Calculated properties

Crystal & Space group & System & Method & Remark & Result \\
\hline
baddeleyite-type tantalum oxide nitride & - & V$_{\mathrm{O}}$ & HSE06 & further charges may be stable & emission FWHM at room temperature for hole capture in charge state +1 0.51 eV \\
Ca$_{4}$Al$_{2}$Si$_{2}$O$_{11}$ & C2 & pair of Al_Si and Si_Al antisite defects, charge: 0 & r²SCAN & - & E$_{f}$ (close antisite pair) 1.63 eV \\
ordered Ga$_{0.5}$Al$_{0.5}$As & C2/m & - & r²SCAN & - & calculated electronic band gap 0.49 eV \\
Ge$_{3}$SeS$_{2}$ & P2$_{1}$/m & V$_{\mathrm{Ge}}$, Wyckoff position 2e (0.26, 0.25, 0.49), at the chemical potential limit most favorable to the defect & r²SCAN+rVV10 with HSE06 band edges & - & defect formation energy of the 0 charge state for E$_{F}$ at the valence band edge 0.29 eV; defect formation energy of the -1 charge state for E$_{F}$ at the valence band edge 0.31 eV; defect formation energy of the -2 charge state for E$_{F}$ at the valence band edge 0.38 eV \\
(1 1 -3) DyPt3Si2 surface & C2/m & - & r²SCAN & - & work function Φ 4.49 eV \\
ScZnRhO$_{4}$ & Imma & biaxially strained by +1.5% in the (100) plane, cell otherwise fixed & r²SCAN & - & minimum optical phonon frequency ω$_{min}$ at the Γ point (imaginary modes negative) 120.4 cm-1 \\
Mo$_{2}$Ir$_{3}$Co$_{3}$ & Pm & - & BEEF-vdW & doubtful: it includes the strain energy of another functional's geometry & E$_{form}$ -0.17 eV/atom \\
CaZnV$_{2}$O$_{6}$ & P$\bar{1}$ & - & r²SCAN+U & - & atomic volume 13.4 Å³/atom \\
Zr$_{2}$AgZn$_{6}$ & P6/mmm & - & PET-OMAD-S (machine-learned potential) & - & atomic volume 16.0 Å³/atom \\
Mg3Pt5 & Cmmm & - & r²SCAN & - & Drude plasma frequency 4.97 eV; r.m.s. Fermi speed 5.43 ×10⁵ m/s; ρ·λ 11.8 ×10⁻¹⁶ Ω m²; lowest free-carrier plasma energy 4.61 eV; maximum plasma energy ħω_p 5.36 eV; best-axis ρλ 9.90 ×10⁻¹⁶ Ω m² \\
La$_{2}$MgIr$_{3}$Sb$_{4}$ & P$\bar{4}$m2 & - & r²SCAN & - & antimony 5s occupation number per atom 1.5; band center ε_5s − E$_{F}$ of occupied Sb states -10.32 eV; antimony 5p occupation number per atom 3.5; band center ε_5p − E$_{F}$ of occupied Sb states -3.99 eV \\
Tl$_{2}$NpBr$_{6}$ & P$\bar{3}$1m & - & r²SCAN+rVV10 & - & μ$_{0M}$ 0.10 T \\